Calculated properties

We ran r²SCAN on monoclinic Fe1 S4 Zr2 in Cm and found that its energy offset ΔE to the next same-spin valence band is 0.26 eV.
When BaPd5Si3 in Cmcm is calculated with r²SCAN, the elastic stiffness C44 is 23.0 GPa, the elastic stiffness C55 is 68.1 GPa and the elastic stiffness C66 is 59.9 GPa.
We ran r²SCAN+U on LiTi2O4 in C2/m and found that its heat of formation is -3.0 eV per atom.
When tetragonal Ca1 Ga1 Pt2 Sc1 in I-4m2 is calculated with r²SCAN, the D(E<sub>F</sub>) is 0.48 per eV per atom.
When monoclinic Nb1 Rb2 S1 Se2 in C2/m is calculated with r²SCAN+rVV10, the m<sub>h</sub>* (∥ b) is 1.0 m_0 and the m*<sub>h</sub>,∥c is 11 m_0.
We ran r²SCAN on Au substituting for Ni in Mn2Rh9Ni in P4/mmm (1 in 4) (remark: doubtful) and found that its electronic density of states near the Fermi level (within about 0.4 eV) is 1.202 states/eV per atom, its spin polarisation near the Fermi level is 37.50 %, its net spin magnetic moment per cell is 18.29 μ_B and its maximum atom-resolved spin moment is 3.857 μ_B.
We ran DFT-LDA on monoclinic Pt1 Se8 Sn2 Ta1 in Pm (remark: doubtful: it includes the strain energy of another functional's geometry) and found that its heat of formation is -0.4 eV per atom.
We ran HSE on rhombohedral Mn1 O24 P6 W3 in R3 and found that its calculated minimum direct band gap is 1.32 eV.
When Cs3Mg2Cl7 in I4/mmm (at 300 K) is calculated with r²SCAN+rVV10, the median velocity of phonons carrying heat along the best-conducting direction is 1.6 km s⁻¹ and the median phonon scattering time for heat-carrying modes in the direction of best heat conduction is 3.6 ps.
We ran r²SCAN with HSE06's shift on amorphous Sn10Te90 (remark: a learned potential made the glass) and found that its index of refraction at 1550 nm is 5.271.
We ran r²SCAN+rVV10 with HSE06 band edges on arsenic-site selenium in orthorhombic As2 Ba2 Mg1 in Cmc2<sub>1</sub> (position 4a, x/a = 0, y/b = 0.44, z/c = 0.8) and found that its charge-state transition level (+/0) referenced to the VBM is 1.44 eV and its charge-state transition level (+/0) under the CBM is 0.02 eV.
When oxygen-site carbon in orthorhombic Ba<sub>2</sub>SiO<sub>4</sub> (growth environment most conducive to this defect, lattice site 4c (0.49, 0.25, 0.58)) is calculated with r²SCAN with HSE06 band edges, the formation energy E<sub>f</sub> of the defect with charge 0 for a Fermi level at the top of the valence band is 3.29 eV, the formation energy E<sub>f</sub> of the defect with charge -1 for a Fermi level at the top of the valence band is 7.00 eV and the formation energy E<sub>f</sub> of the defect with charge -2 for a Fermi level at the top of the valence band is 11.44 eV.
We ran r²SCAN+U on monoclinic Cu3 Li2 O14 Se4 in C2/c and found that its average Bader charge of Li is 0.91 e, its average Bader charge of Cu is 1.29 e, its average Bader charge of Se is 2.53 e and its average Bader charge of O is -1.13 e.
When tetragonal As1 Au2 Cu1 Se4 in I-42m is calculated with MACE-MPA-0 (machine-learned potential), the mean atomic volume is 25 Å³/atom.
When triclinic Mo1 O3 Sn1 in P-1 is calculated with r²SCAN+rVV10, the magnetization M is 0.0 μB per atom.
We ran r²SCAN on BaMg2AuGa in I4mm and found that its ε<sub>2</sub> at 0.5 eV excluding the intraband (Drude) term is 46, its ε<sub>2</sub> at 0.75 eV excluding the intraband (Drude) term is 32, its ε<sub>2</sub> at 1 eV excluding the intraband (Drude) term is 31, its ε<sub>2</sub> at 1.25 eV excluding the intraband (Drude) term is 36, its ε<sub>2</sub> at 1.5 eV excluding the intraband (Drude) term is 23 and its ε<sub>2</sub> at 2 eV excluding the intraband (Drude) term is 17.
We ran r²SCAN+rVV10 on tetragonal Ag1 Al1 Hg2 Te4 in I-42m (remark: without LO-TO splitting) and found that its highest-frequency Γ mode without LO–TO splitting is 301 cm^-1.
We ran r²SCAN on tetragonal As3 Ca2 Hf1 Rh4 in P-4m2 and found that its ε<sub>2</sub> at 0.5 eV excluding the intraband (Drude) term is 52, its ε<sub>2</sub> at 0.75 eV excluding the intraband (Drude) term is 33, its ε<sub>2</sub> at 1 eV excluding the intraband (Drude) term is 20, its ε<sub>2</sub> at 1.25 eV excluding the intraband (Drude) term is 21, its ε<sub>2</sub> at 1.5 eV excluding the intraband (Drude) term is 13 and its ε<sub>2</sub> at 2 eV excluding the intraband (Drude) term is 16.
We ran HSE on the (0001) surface of TeO3 in R-3c (ending in half a plane of O over Te, from the bulk band edges) and found that its CBM depth below vacuum is 7.1 eV.
When monoclinic Hf1 Mg2 O4 in C2/m is calculated with r²SCAN, the rms vibrational amplitude of Mg in the a direction at 298 K is 0.071 Å, the rms displacement of Mg along the b axis at 298 K is 0.070 Å, the root mean square atomic displacement (Mg, ∥ c, 298 K) is 0.075 Å, the rms vibrational amplitude of Hf in the a direction at 298 K is 0.072 Å, the rms displacement of Hf along the b axis at 298 K is 0.059 Å and the root mean square atomic displacement (Hf, ∥ c, 298 K) is 0.063 Å.
When Cu2SiS3 in Cmc21 is calculated with r²SCAN, the shear modulus of elasticity is 40 GPa and the Young's modulus is 104 GPa.
We ran r²SCAN on tetragonal In1 Rh1 Sc2 in P4/mmm and found that its Sc 3d projected DOS at the Fermi level (states/eV per Sc atom) is 0.67, its Rh 4d projected DOS at the Fermi level (states/eV per Rh atom) is 0.59, its In 5s projected DOS at the Fermi level (states/eV per In atom) is 0.045 and its In 5p projected DOS at the Fermi level (states/eV per In atom) is 0.29.
When tetragonal Ga1 In1 Pd1 Zn1 in I4mm is calculated with r²SCAN, the ε<sub>2</sub> at 3 eV excluding the intraband (Drude) term is 13 and the ε<sub>2</sub> at 5 eV excluding the intraband (Drude) term is 5.1.
We ran MGGAC on tetragonal Ir3 V2 Zn1 in P4/mmm and found that its calculated energy band gap is 0.0 eV.